Calculated properties

| Formula | Space group | System | Theory | Result |
|---|---|---|---|---|
| rock salt NbC | #225 | -0.75% [001] uniaxial strain | LDA | in-plane ρ0 × λ (⊥ c) 7.039 10⁻¹⁶ Ω m²; ρ0λ along c 6.910 10⁻¹⁶ Ω m²; total energy per atom referenced to zero strain 1.417 meV atom⁻¹; uniaxial stress (tension positive) -5.497 GPa |
| 4H-Ag | - | under biaxial strain of -4.5% in the (0001) plane, other dimensions fixed | r²SCAN | in-plane ρ0 × λ (⊥ c) 7.894 10⁻¹⁶ Ω m²; ρ0λ along c 8.730 10⁻¹⁶ Ω m²; avg. in-plane stress (+ = tension) -15.68 GPa |
| TiH2 | I4/mmm | on the lattice of ZrH2 | LDA | in-plane ρ0 × λ (⊥ c) 21.30 10⁻¹⁶ Ω m²; ρ0λ along c 18.38 10⁻¹⁶ Ω m² |
| intermetallic AgCuAl | #156 | using the NiCuAl cell parameters | GGA-PBEsol | in-plane ρ0 × λ (⊥ c) 8.838 10⁻¹⁶ Ω m²; ρ0λ along c 8.376 10⁻¹⁶ Ω m² |
| Ti2CuIn | I4/mmm | - | GGA-PBEsol | in-plane ρ0 × λ (⊥ c) 5.562 10⁻¹⁶ Ω m²; ρ0λ along c 11.78 10⁻¹⁶ Ω m² |
| hcp Y | - | - | RPBE | in-plane ρ0 × λ (⊥ c) 15.86 10⁻¹⁶ Ω m²; ρ0λ along c 6.572 10⁻¹⁶ Ω m² |
| L10 PdAu | #123 | - | GGA-PBEsol | in-plane ρ0 × λ (⊥ c) 8.155 10⁻¹⁶ Ω m²; ρ0λ along c 12.03 10⁻¹⁶ Ω m²; isotropic Poisson ratio (VRH) 0.382; polycrystalline P-wave velocity 3.989 km s⁻¹; vt (polycrystal) 1.743 km s⁻¹; ΘD (elastic) 233.9 K |
| intermetallic RuMo | #166 | - | r²SCAN | in-plane ρ0 × λ (⊥ c) 4.213 10⁻¹⁶ Ω m²; ρ0λ along c 6.135 10⁻¹⁶ Ω m² |
| titanium nitride TiN | - | +2.4% [111] uniaxial strain | r²SCAN | in-plane ρ0 × λ (⊥ c) 5.899 10⁻¹⁶ Ω m²; ρ0λ along c 6.389 10⁻¹⁶ Ω m²; total energy per atom referenced to zero strain 7.294 meV atom⁻¹; uniaxial stress (tension positive) 10.41 GPa |
| strontium nitride Sr2N | #166 | - | GGA-PBEsol | in-plane ρ0 × λ (⊥ c) 25.40 10⁻¹⁶ Ω m²; ρ0λ along c 179.0 10⁻¹⁶ Ω m² |
| WC-type MoP | - | - | LDA (VWN) | in-plane ρ0 × λ (⊥ c) 12.47 10⁻¹⁶ Ω m²; ρ0λ along c 8.976 10⁻¹⁶ Ω m² |
| CoNiSi2 | P4/mmm | - | r²SCAN | in-plane ρ0 × λ (⊥ c) 8.672 10⁻¹⁶ Ω m²; ρ0λ along c 11.62 10⁻¹⁶ Ω m² |
| B1 ZrN | - | under biaxial strain of +3.6% in the (001) plane, other dimensions fixed | GGA-PBEsol | in-plane ρ0 × λ (⊥ c) 7.159 10⁻¹⁶ Ω m²; ρ0λ along c 6.634 10⁻¹⁶ Ω m²; total energy per atom referenced to zero strain 57.69 meV atom⁻¹; avg. in-plane stress (+ = tension) 19.59 GPa |
| C1 Hf1 N1 Ti1 | #156 | using the HfMoCN cell parameters | r²SCAN | in-plane ρ0 × λ (⊥ c) 13.80 10⁻¹⁶ Ω m²; ρ0λ along c 8.070 10⁻¹⁶ Ω m² |
| intermetallic Ru3Ir | #187 | - | GGA-PBEsol | in-plane ρ0 × λ (⊥ c) 5.032 10⁻¹⁶ Ω m²; ρ0λ along c 5.708 10⁻¹⁶ Ω m² |
| Ti | Fm-3m | +1.6% biaxial strain in the (111) plane | GGA-PBEsol | in-plane ρ0 × λ (⊥ c) 5.281 10⁻¹⁶ Ω m²; ρ0λ along c 5.774 10⁻¹⁶ Ω m²; total energy per atom referenced to zero strain 5.231 meV atom⁻¹; avg. in-plane stress (+ = tension) 3.227 GPa |